First-principles data

AgZn₂WO₆ (P1) | r2SCAN meta-GGA (remark: Some of its fitted couplings may be false, so none of these values can be relied on) | Curie–Weiss temperature -4.0 K
trirutile-type Li2MoF6 (P42/mnm) | r²SCAN+U | Curie–Weiss temperature 0.68 K